Simulation summary

compound	symmetry	functional	result
FeGe2Ru3Zn2	I4mm	DFT-PBE	cell volume (16 atoms) 219.1 Å³
tungsten tetraboride (WB4)	P63/mmc	DFT-PBE	unit cell volume (Z = 2) 83.20 Å³
zinc-blende CdSe	F-43m	DFT-PBE	cell volume (Z = 4) 239.5 Å³
Ba2F7Mn	P21/c	r2SCAN+U	cell volume (Z = 4) 643.2 Å³; volume per atom 16.08 Å³
AlN3ScY	P3m1	N12	cell volume V 66.33 Å³; number of formula units Z 1
IrSrZn	P-6m2	MS2	unit cell volume (3 atoms) 67.94 Å³
Mo5N7W2	P-6m2	DFT-PBEsol	cell volume 139.7 Å³; number of atoms in the cell 14
LaIn3S6	P21/m	DFT-HSE06	unit-cell volume 449.4 Å³; number of formula units Z 2